DFT results

With r²SCAN with the coupling to phonons, we obtain for Sc$_{8}$ZrN$_{6}$ (R-3) a r2SCAN Sommerfeld coefficient of 14.82 mJ/(mol K²).
Calculations on La2PtGe (P21/m) with r²SCAN with the coupling to phonons yield a r2SCAN Sommerfeld coefficient of 3.53 mJ/(mol K²).
Calculations on Pr4Ge2I3 (P-3m1) with r²SCAN with the coupling to phonons yield a r2SCAN Sommerfeld coefficient of 8.25 mJ/(mol K²).
With r²SCAN with the coupling to phonons, we obtain for beryllium diboride (BeB$_{2}$) (Cmcm) a r2SCAN Sommerfeld coefficient of 0.66 mJ/(mol K²).
Calculations on PmPt$_{2}$B$_{2}$C (P4/mmm) with r²SCAN with the coupling to phonons yield a r2SCAN Sommerfeld coefficient of 8.61 mJ/(mol K²).
With r²SCAN with the coupling to phonons, we obtain for Pd$_{2}$AgGa (P4/mmm) a r2SCAN Sommerfeld coefficient of 3.20 mJ/(mol K²).
With r²SCAN with the coupling to phonons, we obtain for Sc$_{4}$Zr$_{3}$NbN$_{8}$ (I4/mmm) a r2SCAN Sommerfeld coefficient of 14.74 mJ/(mol K²).
With r²SCAN with the coupling to phonons, we obtain for Ca$_{5}$Al$_{9}$ (R-3m) a r2SCAN Sommerfeld coefficient of 19.09 mJ/(mol K²).